Simulation summary

- trigonal ordered Mg0.5Cd0.5Te in P3m1, No. 156, valence-band holes: r2SCAN + SOC thermopower S with 1e+18 carriers/cm³ at 300 K 436 uV/K, thermopower S with 1e+19 carriers/cm³ at 300 K 249 uV/K, thermopower S with 1e+20 carriers/cm³ at 300 K 120 uV/K, thermopower S with 1e+21 carriers/cm³ at 300 K 33 uV/K